Calculated properties

* Mg₃RhAg₂In₃ (P6̄2m, #189): r2SCAN meta-GGA shear modulus of elasticity 31.5 GPa, Young's modulus of elasticity 82.9 GPa, transverse contraction ratio 0.32, crystallographic density D_x 7.00 g/cc, bulk modulus under hydrostatic loading 73.4 GPa, universal anisotropy index A^U 0.18
* LiLa(CN₂)₂ (P2₁/m, #11): r2SCAN meta-GGA shear modulus of elasticity 27.9 GPa, Young's modulus of elasticity 75.3 GPa, transverse contraction ratio 0.35, crystallographic density D_x 3.67 g/cc, bulk modulus under hydrostatic loading 81.4 GPa, universal anisotropy index A^U 0.98
* Mn₃ZnC (Pm3̄m, #221): r2SCAN meta-GGA shear modulus of elasticity 92 GPa, Young's modulus of elasticity 221 GPa
* TaOF3 (Cmcm): r2SCAN+rVV10 shear modulus of elasticity 55.1 GPa, Young's modulus of elasticity 134 GPa, transverse contraction ratio 0.21, crystallographic density D_x 6.60 g/cc, bulk modulus under hydrostatic loading 43.3 GPa, universal anisotropy index A^U 6.5
* Sc₆FeSb₂ (P6̄2m, #189): r2SCAN meta-GGA shear modulus of elasticity 45 GPa, Young's modulus of elasticity 113 GPa
* alpha-Mn₃O₄: r2SCAN+U shear modulus of elasticity 49.5 GPa, Young's modulus of elasticity 133 GPa, transverse contraction ratio 0.34, crystallographic density D_x 4.80 g/cc, bulk modulus under hydrostatic loading 140 GPa, universal anisotropy index A^U 1.1 [measured: density = 4.9 g/cm³ (hausmannite), bulk modulus = 137 GPa (hausmannite, powder, isothermal, pressure derivative assumed 4, static compression)]
* Mg2InAlF8 (C2/m): r2SCAN meta-GGA shear modulus of elasticity 27.1 GPa, Young's modulus of elasticity 65.4 GPa, transverse contraction ratio 0.21, crystallographic density D_x 3.48 g/cc, bulk modulus under hydrostatic loading 30.3 GPa, universal anisotropy index A^U 1.5
* Ba₃SrGe₂ (Ibam, #72): r2SCAN meta-GGA shear modulus of elasticity 11.0 GPa, Young's modulus of elasticity 27.7 GPa, transverse contraction ratio 0.27, crystallographic density D_x 4.53 g/cc, bulk modulus under hydrostatic loading 18.0 GPa, universal anisotropy index A^U 1.1
* Ba₃Zn₃Al (Cmcm, #63): r2SCAN meta-GGA shear modulus of elasticity 12.3 GPa, Young's modulus of elasticity 31.5 GPa, transverse contraction ratio 0.28, crystallographic density D_x 4.83 g/cc, bulk modulus under hydrostatic loading 22.4 GPa, universal anisotropy index A^U 1.5
* NdRh₂B₂C (I4/mmm, #139): r2SCAN meta-GGA shear modulus of elasticity 65.1 GPa, Young's modulus of elasticity 177 GPa, transverse contraction ratio 0.36, crystallographic density D_x 8.39 g/cc, bulk modulus under hydrostatic loading 207 GPa, universal anisotropy index A^U 1.3
* Rb₂LaNb₂O₇Cl (P4/mmm, #123): r2SCAN meta-GGA shear modulus of elasticity 31.4 GPa, Young's modulus of elasticity 80.4 GPa, transverse contraction ratio 0.28, crystallographic density D_x 4.69 g/cc, bulk modulus under hydrostatic loading 57.5 GPa, universal anisotropy index A^U 3.8
* Sr₂TaVO₆ (I4/m, #87): r2SCAN+U shear modulus of elasticity 97.4 GPa, Young's modulus of elasticity 246 GPa, transverse contraction ratio 0.26, crystallographic density D_x 6.71 g/cc, bulk modulus under hydrostatic loading 173 GPa, universal anisotropy index A^U 0.19
* K₅AuO₂Se (P4/mmm, #123): r2SCAN+rVV10 shear modulus of elasticity 13.3 GPa, Young's modulus of elasticity 34.5 GPa, transverse contraction ratio 0.30, crystallographic density D_x 3.36 g/cc, bulk modulus under hydrostatic loading 28.1 GPa, universal anisotropy index A^U 1.5
* ZrRh₄Ir (P4/mmm, #123): r2SCAN meta-GGA shear modulus of elasticity 138 GPa, Young's modulus of elasticity 351 GPa
* Rb₂TiSi₆O₁₅ (Cc, #9): r2SCAN meta-GGA shear modulus of elasticity 40 GPa, Young's modulus of elasticity 91 GPa
* MgFeGaO₄ (Imma, #74): r2SCAN+U shear modulus of elasticity 79.2 GPa, Young's modulus of elasticity 207 GPa, transverse contraction ratio 0.31, crystallographic density D_x 4.78 g/cc, bulk modulus under hydrostatic loading 179 GPa, universal anisotropy index A^U 0.83
* PtCu₂Be₈Zn (P4̄m2, #115): r2SCAN meta-GGA shear modulus of elasticity 135 GPa, Young's modulus of elasticity 313 GPa
* CsNbO3 (P21/c): r2SCAN meta-GGA shear modulus of elasticity 17.4 GPa, Young's modulus of elasticity 46.0 GPa, transverse contraction ratio 0.32, crystallographic density D_x 4.79 g/cc, bulk modulus under hydrostatic loading 41.2 GPa, universal anisotropy index A^U 0.85
* Cr₂HfGeSe₆ (Fdd2, #43): r2SCAN meta-GGA shear modulus of elasticity 32 GPa, Young's modulus of elasticity 78 GPa
* BaLaAuTe₃ (Cmcm, #63): r2SCAN+rVV10 shear modulus of elasticity 15.7 GPa, Young's modulus of elasticity 41.5 GPa, transverse contraction ratio 0.32, crystallographic density D_x 7.06 g/cc, bulk modulus under hydrostatic loading 38.8 GPa, universal anisotropy index A^U 2.9
* SrCuScS₃ (Cmcm, #63): r2SCAN meta-GGA shear modulus of elasticity 34.1 GPa, Young's modulus of elasticity 87.4 GPa, transverse contraction ratio 0.28, crystallographic density D_x 4.03 g/cc, bulk modulus under hydrostatic loading 66.3 GPa, universal anisotropy index A^U 2.1
* Ti2ReCo2Be (P4/mmm): DFT (PBEsol) shear modulus of elasticity 76 GPa, Young's modulus of elasticity 204 GPa
* MgGa₂As₂ (R3̄m, #166): r2SCAN meta-GGA shear modulus of elasticity 39.0 GPa, Young's modulus of elasticity 97.6 GPa, transverse contraction ratio 0.25, crystallographic density D_x 4.91 g/cc, bulk modulus under hydrostatic loading 65.8 GPa, universal anisotropy index A^U 0.25
* LuTi2Ga4 (I4/mmm): r2SCAN meta-GGA shear modulus of elasticity 66 GPa, Young's modulus of elasticity 164 GPa